Computed values

r²SCAN+U predicts that Ag₅Cu₃(PO₄)₄ (C2/c) has a calculated band gap of 0.21 eV. r²SCAN+rVV10 gives fcc Cu(111) on top of orthorhombic Au₂O₃(110) a shortest nearest-neighbor distance across the interface of 1.89 Å and an interface dipole of -1.14 eV. DFT (r2SCAN) gives SrNiC₂ (Amm2) an E_hull of 0.0 meV per atom, a cohesive energy of the solid of 5.61 eV/atom and a ρ of 5.04 g/cm3. r²SCAN+rVV10 gives In2TeS4 (I4/m) (at 600 K) a median free path of the heat carriers of 23 nm, a median phonon group velocity (heat-carrying modes) of 1.9 km/s and a median relaxation time of heat-carrying phonons of 10 ps. DFT (r2SCAN) gives BaCu₄O₅ (C2/m) a maximum local moment m_max of 0.57 μB, a magnetization of 0.00 T, a magnitude of the spin polarisation P at the Fermi energy of 0.00 % and an energy of the lowest non-ferromagnetic order relative to the ferromagnetic state of -38 meV per magnetic atom. r²SCAN+rVV10 shifted to the HSE06 gap gives BTe (R3̄m) a static refractive index n(0) of 2.92, an electronic part of the relative permittivity (ε_el) of 8.52, a n(589 nm) of 3.15, a birefringence in the long-wavelength limit of 0.560, a birefringence value (Δn) at λ = 589 nm of 0.677 and a direct absorption onset at α = 1 μm⁻¹ of 3.44 eV. r²SCAN+rVV10 gives Na4SeS (I41/amd) an E_hull of 3 meV per atom, a cohesive energy of the solid of 2.98 eV/atom and a ρ of 2.33 g/cm3. r²SCAN+rVV10 gives Ba₃MnPuS₆ (R3̄c) a product of resistivity and electron mean free path along the least favourable axis of 398 ×10⁻¹⁶ Ω m² and a charge-current spin polarization P_j of 100 %. MGGAC gives KNaCdSnS₄ (I4̄) (I-4 order with 33% unlike pairs) a calculated band gap of 1.00 eV. DFT (r2SCAN) gives NaEuCr₂O₈ (I4̄m2) a K/G of 2.49, a longitudinal speed of sound of 5.15 km/s, a transverse sound velocity of 2.63 km/s, a mean sound velocity v_m of 2.95 km/s, a θ_Debye of 368 K and a theoretical minimum κ_L of 1.0 W/m·K. hybrid DFT (HSE06) gives an Al monovacancy in amorphous Al₅₀N₅₀ (remark: this method missed its lab check in oxides; a learned potential made the glass; only 2 of 6 sites gave a value) a site-to-site standard deviation of the vertical transition level (-1 → -2) relative to the valence band maximum of 0.19 eV. r²SCAN+rVV10 with HSE06 band edges predicts that rhombohedral NaBiO₃(0001) on top of hexagonal MoTe₂(0001) has a VBO (film − the substrate) of -2.06 eV and a CBO (film − the substrate) of -0.632 eV. r²SCAN+rVV10 with HSE06 band edges predicts that a ZrNI/MoSe₂ heterobilayer has a CBO (top layer − the bottom layer) of -0.402 eV. r²SCAN shifted to the HSE06 gap predicts that K3Cu2PdF9 (P4/mmm) has a direct absorption onset at α = 1 μm⁻¹ of 3.32 eV, a calculated absorption threshold measured from the band-gap energy of 0.11 eV, a direct absorption onset at α = 10 μm⁻¹ of 4.23 eV, an optical absorption coefficient for vertical transitions at a wavelength of 589 nm of 0.00 per μm and a photovoltaic efficiency limit of a 0.5 μm film from direct optical transitions of 1.8 %. r²SCAN with HSE06 band edges predicts that F incorporated on the O sublattice in Sr₆Sc₂Al₄O₁₅ (C2) (site 4c at 0.07 0.61 0.69, in the growth that favours it most) (remark: further charges may be stable) has a defect formation energy at mid-gap of -0.74 eV. rVV10 predicts that GeSnSSe (Pmm2) has a conduction-band effective mass of 0.24 m_e.